Q: What does HSE06 give for RbKCu4Cl4I2 (Pm) ((100) biaxial strain, ε = +4.5%)?
A: The mean electron mass is 0.37 m_e.

Task: estimate the r2SCAN result for InGeSbO6 (P42nm).
Answer: field gradient Vzz (In) 5.98 ×10²¹ V/m², field gradient's asymmetry (In) 0.12, quadrupole coupling size (In) 112 MHz, highest NQR line (In) 18.6 MHz, field gradient Vzz (Ge) -2.19 ×10²¹ V/m² and field gradient's asymmetry (Ge) 0.36

Q: What does PBEsol give for a substitutional Cd impurity at the Al site (Cd(Al)) (5-fold site) in Al2SiO5 (Pnnm) (substitution level 1/8) (remark: doubtful: two programs disagree under PBEsol)?
A: The substitution energy is 7.7 eV.

Task: estimate the r²SCAN+rVV10 with HSE06 band edges result for a H interstitial defect (H(i)) in AgCdInS3 (Cm) (defect formation energy minimized over growth conditions).
Answer: formation energy with Fermi level in mid gap 0.97 eV